DFT results

* Pt/GaN junction, Pt(001) on GaN(0001), with Se_N at the interface, 1.42×10¹⁴ per cm²: HSE06 (remark: a lone dopant may differ; an idealized interface; the same calculation in r2SCAN failed its lab check on Si and Ge) energy at the N site in bulk GaN relative to the main interface site 2.42 eV, energy to move the impurity from the main interface site to the N site in the fourth atomic layer of GaN 1.25 eV, dopant energy on the N lattice site in the second GaN atomic layer from the interface, relative to the primary interface site 0.00 eV
* C in place of Ge or Si at the interface of Ti5Si3(0001) on Si0.5Ge0.5(111), 1.88×10¹⁴ per cm²: HSE06 (remark: another sort of site lies lower; the contact is strongly strained; a lone dopant may differ; an idealized interface; the same calculation in r2SCAN failed its lab check) energy at the Si site in bulk Si0.5Ge0.5 relative to the main interface site 2.91 eV, energy relative to the main interface site (Si site, third atomic layer of Si0.5Ge0.5) 2.62 eV, dopant energy on the Si lattice site in the second Ti5Si3 atomic layer from the interface, relative to the primary interface site 0.00 eV, energy at the Si site in bulk Ti5Si3 relative to the main interface site 3.54 eV
* Br as an interstitial at the interface of Si0.5Ge0.5 on Si(001), 1.69×10¹⁴ per cm²: HSE06 (remark: the alloy is an ordered stand-in) energy of an interstitial in bulk Si relative to the main interface site 0.20 eV, energy change on moving from the main interface site to an interstitial site in the interface 0.00 eV, relative energy of an interstitial in the bulk of Si0.5Ge0.5 (main interface site as zero) -0.02 eV